First-principles data

An aluminum monovacancy in InAl2P3 (Cc) (lattice site 4a (0.0 0.25 0.5), growth environment most favourable for its incorporation) was studied in r2SCAN with HSE06 band edges, where its E_form at the VBM (q = +1) equals 1.73 eV, its E_form at the VBM (q = -2) equals 6.05 eV and its E_form at the VBM (q = -3) equals 7.66 eV.
Antisite nitrogen on the gallium sublattice in ordered In0.25Ga0.75N (P-43m) (host decomposition products as atomic reservoirs) was studied in r2SCAN with HSE06 band edges, where its E_form at the VBM (q = +2) equals 4.70 eV, its E_form at the VBM (q = +1) equals 5.71 eV, its E_form at the VBM (q = 0) equals 6.54 eV and its E_form at the VBM (q = -1) equals 8.52 eV.
Within r2SCAN with HSE06 band edges, an oxygen monovacancy in Al4CO4 (Cmc2_1) (lattice site 4a (0 0.2 0.84), growth environment most favourable for its incorporation) is found to have an E_form at the VBM (q = +2) of -2.79 eV, an E_form at the VBM (q = +1) of -0.85 eV, an E_form at the VBM (q = 0) of 1.41 eV, an E_form at the VBM (q = -1) of 6.51 eV and an E_form at the VBM (q = -2) of 12.62 eV.
Within r2SCAN+rVV10 with HSE06 band edges, nitrogen replacing selenium in ordered SiSe0.5S1.5 (Cm) (in the growth regime where the defect forms most readily) is found to have an E_form at the VBM (q = +1) of 3.90 eV, an E_form at the VBM (q = 0) of 3.05 eV and an E_form at the VBM (q = -1) of 4.10 eV.
Within r2SCAN+rVV10 with HSE06 band edges, a cadmium monovacancy in Mg2CdZnSe4 (I-42m) (in the growth regime where the defect forms most readily) is found to have an E_form at the VBM (q = +2) of 1.29 eV, an E_form at the VBM (q = 0) of 2.83 eV, an E_form at the VBM (q = -1) of 3.11 eV and an E_form at the VBM (q = -2) of 4.74 eV.
Within r2SCAN with HSE06 band edges, magnesium replacing lithium in Cs2LiAl3F12 (R-3m) (in the growth regime where the defect forms most readily) is found to have an E_form at the VBM (q = +1) of -7.20 eV and an E_form at the VBM (q = -1) of 10.41 eV.
Within r2SCAN with HSE06 band edges, oxygen replacing fluorine in elpasolite Cs2NaScF6 (Fm-3m) (in the growth regime where the defect forms most readily) is found to have an E_form at the VBM (q = +2) of -0.57 eV, an E_form at the VBM (q = 0) of 1.55 eV and an E_form at the VBM (q = -1) of 6.14 eV.
Within r2SCAN with HSE06 band edges, interstitial Ge in Mg2Ge3O8 (C2/m) (in the growth that favours it most) is found to have an E_form at the VBM (q = +4) of -7.37 eV, an E_form at the VBM (q = +2) of -1.70 eV, an E_form at the VBM (q = +1) of 2.64 eV, an E_form at the VBM (q = -1) of 11.36 eV and an E_form at the VBM (q = -2) of 15.93 eV.
Within r2SCAN with HSE06 band edges, sulfur replacing oxygen in La2AgP2O (C2/m) (in the growth regime where the defect forms most readily) is found to have an E_form at the VBM (q = 0) of 1.61 eV.
Nitrogen replacing sulfur in Cu2ZnSnSe3S (P1) (in the growth regime where the defect forms most readily) was studied in r2SCAN with HSE06 band edges, where its E_form at the VBM (q = 0) equals 2.98 eV and its E_form at the VBM (q = -1) equals 3.02 eV.
Within r2SCAN+rVV10 with HSE06 band edges, an oxygen monovacancy in TiSnO3 (I4/m) (Wyckoff position 8h (0.05, 0.76, 0), at the chemical potential limit most favourable to the defect) (remark: further charges may be stable; By its imaginary polar vibration the perfect crystal would distort at 0 K, and these numbers are for the undistorted form) is found to have an E_form at the VBM (q = +2) of -1.26 eV, an E_form at the VBM (q = +1) of 0.34 eV and an E_form at the VBM (q = 0) of 2.15 eV.
Interstitial zinc in spinel ZnGa2O4 (in the growth regime where the defect forms most readily) was studied in r2SCAN with HSE06 band edges (remark: further charges may be stable), where its E_form at the VBM (q = +2) equals -3.01 eV and its E_form at the VBM (q = 0) equals 5.62 eV.
C on Sb's site in Ba2AgSb (Fm-3m) (in the growth that favours it most) was studied in r2SCAN+rVV10 with HSE06 band edges, where its E_form at the VBM (q = 0) equals 4.18 eV and its E_form at the VBM (q = -1) equals 4.38 eV.
Within r2SCAN with HSE06 band edges, an arsenic monovacancy in BeSnAsP (I2_12_12_1) (in the growth regime where the defect forms most readily) is found to have an E_form at the VBM (q = +1) of 0.95 eV, an E_form at the VBM (q = 0) of 1.42 eV and an E_form at the VBM (q = -1) of 2.29 eV.
Mg on Sm's site in CsSmSiS4 (P212121) (in the growth that favours it most) was studied in r2SCAN+rVV10 with HSE06 band edges, where its E_form at the VBM (q = +1) equals -0.01 eV, its E_form at the VBM (q = 0) equals 1.29 eV and its E_form at the VBM (q = -1) equals 2.26 eV.
S vacancy in LaGaOS2 (Pbcm) (site 4d at 0.34 0.51 0.25, in the growth that favours it most) was studied in r2SCAN with HSE06 band edges (remark: further charges may be stable), where its E_form at the VBM (q = +2) equals -1.69 eV, its E_form at the VBM (q = +1) equals 0.00 eV and its E_form at the VBM (q = 0) equals 1.41 eV.